Simulation summary

With r2SCAN + spin-orbit coupling, we obtain for Zn₂MnPd₂O₈ (C2/m) an anisotropy constant K of 0.053 MJ/m³ and a magnetocrystalline anisotropy energy of 0.047 meV per magnetic atom. With r2SCAN+rVV10, we obtain for Tm₄MgC₂S₂Br₂(0001) (P3̄m1) (against: TiO2) (remark: 4f levels left out) a surface ionization energy (IE) calculated with a semilocal XC functional of 5.76 eV and a surface electron affinity Eea calculated with a semilocal XC functional of 4.81 eV. Calculations on Ga₂Si₂As₂TeSe (P3m1) with DD-r2SCANH with spin-orbit coupling yield a DD-r2SCANH minimum direct gap minus fundamental gap of 0.65 eV. Calculations on a (100)-oriented film of InAl₂P₂As (about 8 Å thick (on the ordered crystal's own axes), with N for the outermost As) with HSE06 hybrid DFT yield a valence band maximum below the vacuum level of 5.66 eV. With r2SCAN meta-GGA, we obtain for PdSiF6 (R-3) (at 600 K) a cubic force at classical thermal amplitudes (% of harmonic) of 22, a four-phonon percentage of the total scattering rate of heat-carrying phonons of 26 and a coherence contribution to lattice thermal conductivity in percent of 10. With vdW-DF2, we obtain for BaPt₃P (P4mm) (remark: doubtful: it relaxed to a cell whose proportions differ from the given one's by over 8%) a mean atomic volume of 22.2 Å^3/atom. Calculations on the 119Sn Mössbauer effect in Sn₄SbSe₃ (I4/mmm) with r2SCAN+rVV10 yield an average isomer shift relative to CaSnO₃ or SnO₂ of 3.33 mm/s. Calculations on Ti3Nb2Ir (Cmmm) with r2SCAN meta-GGA yield a lightness in the CIE L*a*b* color space of 82, an a* of -2, a CIELAB b* of 1 and a chroma (C*ab) of 2. With r2SCAN meta-GGA, we obtain for Na3HF2 (P-3m1) a ΔEf of -2.06 eV per atom. With r2SCAN meta-GGA, we obtain for ScHf2Zn9 (R-3m) a calculated band gap in the presence of spin-orbit coupling of 0.00 eV. Calculations on BaNi2Ir (R-3m) with r2SCAN meta-GGA (remark: metallic, and in good metals electrons carry most of the heat) yield a B/G of 2.76, a longitudinal wave speed cL of 3.96 km s⁻¹, a transverse speed of sound of 1.96 km s⁻¹, a Debye sound velocity vD of 2.20 km s⁻¹, a Debye temperature θD of 238 K and a minimum phonon thermal conductivity of 0.58 W m-1 K-1. With r2SCAN meta-GGA, we obtain for La₃WO₆(BO₃) (P6₃) an electron Fröhlich coupling constant of 6.32 and an effective LO phonon energy ħω_LO of 59 meV.